First-principles data

Calculations on CaCu4P3 in #123 with r2SCAN yield a volume of the unit cell (Z = 1) of 117.4 Å³.
With PBE, we obtain for TiSi2O6 in #21 a unit cell volume of 287.8 Å³ and a number of atoms in the cell of 18.
With r2SCAN, we obtain for LiMgInTeO6 in #146 a cell volume (hexagonal axes) of 327.6 Å³ and a number of atoms in the cell of 30.
Calculations on CaHfMoO6 in F-43m with PET-MAD-S 1.6 (machine-learned potential) yield a conventional cell volume (Z = 4) of 491.2 Å³.
Calculations on tetragonal lead(II) tellurite with r2SCAN+rVV10 yield a unit cell volume of 333.4 Å³ and a number of atoms in the cell of 20.
With r2SCAN, we obtain for SrCa3Mg3 in Cmmm a cell volume of 1011 Å³ and a number of atoms in the cell of 28.
Calculations on CaPb5 in #65 with r2SCAN yield a unit-cell volume (Z = 4) of 728.9 Å³ and a volume per atom of 30.37 Å³.
With r2SCAN+rVV10, we obtain for Na2PdTe2 in #36 a conventional cell volume (Z = 4) of 536.8 Å³ and a volume per atom of 26.84 Å³.
Calculations on Y2ScGaC in #123 with r2SCAN yield a unit cell volume (5 atoms) of 105.8 Å³.
Calculations on A15 Cr3Ge with LDA yield a conventional cell volume (8 atoms) of 90.52 Å³.
Calculations on Mg6Te5Se in #12 with vdW-DF2 yield a volume of the conventional unit cell (24 atoms) of 659.1 Å³.
Calculations on CsSnI3 (caesium tin iodide) in #62 with vdW-DF2 (remark: it relaxed far from the starting structure) yield a conventional cell volume of 1016 Å³ and a number of atoms in the cell of 20.